Simulation summary

[DFT-r2SCAN] HoNiGa4 (Cmcm): average QTAIM charge of Ho = 1.53 e, average QTAIM charge of Ni = -0.76 e, average QTAIM charge of Ga = -0.19 e
[DFT-r2SCAN] AgCuCdGeSe4 (I-4): BTE-calculated LTC along the a axis at 300 K using r2SCAN = 1.35 W/m·K, κL along b at 300 K (r2SCAN, phonon BTE) = 1.35 W/m·K, c-axis κ_lat at 300 K from first-principles Boltzmann transport (r²SCAN) = 1.17 W/m·K, phonon mean free path at which the normalized cumulative κL reaches 0.5 (BTE with r2SCAN, T = 300 K) = 46.9 nm, average LTC at 300 K excluding isotope scattering, from r2SCAN Boltzmann transport calculations = 1.30 W/m·K, four-phonon (4ph) share of scattering among the phonons responsible for heat transport at 300 K from the Peierls–Boltzmann equation in r2SCAN = 25.3 %
[r2SCAN+rVV10] ScN(001)–Ti(0001) interface: metal–substrate distance = 1.62 Å
[r2SCANh] TaSbO4 (C2/c, #15): electronic contribution to the dielectric constant = 5.19, lowest optical phonon frequency at Γ = -91 cm⁻¹, maximum zone-center phonon frequency with LO-TO splitting = 797 cm⁻¹
[SevenNet-l3i5 (machine-learned potential)] CoLi3O4 (Cmmm, #65) (remark: not the ground state): bulk modulus B0 = 79 GPa
[r2SCAN with HSE06 band edges] Ge-I, Cu_i defect, Δμ at the growth limit of lowest defect ΔHf: formation energy with the Fermi level at midgap = 2.01 eV
[SCAN] Pt3Ho (Pm-3m, #221): ΔEf = -1.19 eV/atom
[DFT-r2SCAN] Na2In2SiS6 (Cc) (remark: signs depend on the cell's orientation): 11 component of the linear electro-optic tensor r = -1.65 pm/V, 53 component of the linear electro-optic tensor r = 1.15 pm/V, 31 component of the linear electro-optic tensor r = 1.03 pm/V, 51 component of the linear electro-optic tensor r = -0.96 pm/V, 23 component of the linear electro-optic tensor r = -0.95 pm/V, 33 component of the linear electro-optic tensor r = 0.88 pm/V
[rev-vdW-DF2+SOC] MnCl3 (R-3, #148): net magnetization = 1.00 Bohr magnetons per atom
[DFT-HSE06] Mg15CaSi8 (R3m, #160): calculated band-gap energy = 0.41 eV
[DFT-HSE06] wurtzite AlN, Sn_i diffusion, charge state +4 (remark: r2SCAN's barrier changed by -0.40 eV from the smaller supercell to the larger, so it may not be converged in the cell's size; In r2SCAN a form with the displaced host atom further from the guest, or the host further rearranged, lies up to 0.5 eV below the lowest compact form; this method missed its lab check): migration energy within the (0 0 1) plane = 2.67 eV
[DFT-r2SCAN] Ba2Sr3Ca7 (P2/m): volume = 51.3 A^3/atom